We ran r2SCAN+U on cubic potassium hexafluoromanganate(IV) and found that its volume of the conventional unit cell is 536.0 Å³ and its number of formula units Z is 4.
When Ti₄N₃ (#65) is calculated with PET-OMAD-S (machine-learned potential), the unit cell volume (14 atoms) is 146.8 Å³.
We ran SevenNet-l3i5 (machine-learned potential) on Hf₂WTiO₈ (#6) and found that its cell volume is 145.6 Å³ and its number of formula units Z is 1.
When HfTi₂N₂ (#71) is calculated with r2SCAN, the cell volume (10 atoms) is 123.0 Å³.
When NiAg₂Cu₃ (#12) is calculated with PET-OMat-S (machine-learned potential), the unit cell volume (12 atoms) is 163.5 Å³.
When Sc11Te16 (P2/m) is calculated with r2SCAN+rVV10, the cell volume V is 1585 Å³ and the number of formula units Z is 2.
We ran PET-MAD-S 1.6+D3(BJ) (machine-learned potential) on HfPtSe₄ (#12) and found that its unit-cell volume (24 atoms) is 564.2 Å³ and its volume per atom is 23.51 Å³.
When Hf3SiO8 (Pmm2) is calculated with LDA, the volume of the conventional unit cell (Z = 1) is 123.2 Å³ and the volume per atom is 10.27 Å³.
We ran HSE06 on BeCu₃S₄ (#215) and found that its volume of the unit cell (Z = 1) is 133.1 Å³.
We ran HSE06 on Zr3ScAu4 (I4mm) and found that its volume of the unit cell is 317.5 Å³ and its number of atoms in the cell is 16.
We ran r2SCAN on Ni₃Ge₄ (#12) and found that its conventional cell volume is 196.4 Å³ and its number of atoms in the cell is 14.
When BaSrHgAs2 (Cmc21) is calculated with r2SCAN+rVV10, the unit cell volume (20 atoms) is 597.8 Å³.
When HgZn2Cd2STe4 (P1) is calculated with HSE06, the cell volume is 304.2 Å³ and the number of formula units Z is 1.
We ran PBE0 on delafossite copper indium oxide (#166) and found that its unit-cell volume (hexagonal axes) is 164.4 Å³, its number of formula units Z is 3 and its volume per atom is 13.70 Å³.
When In₅As₂Sb₃ (#160) is calculated with r2SCAN, the cell volume V (hexagonal axes) is 975.9 Å³ and the number of formula units Z is 3.
We ran r2SCAN on ScPtSi₂ (#62) and found that its cell volume V (16 atoms) is 271.5 Å³.